DFT results

r2SCAN+rVV10 gives Bi(PO3F)(IO3) (P21/c) a net magnetic moment of 0.00 μB per atom.